CuWxMo1−xO4 (x = 0.125) (space group P-1), randomly mixed alloy | HSE06 | calculated band gap 3.35 eV
CMo3N5NbW2 (space group Pm) | HSE06 | calculated band gap 0.00 eV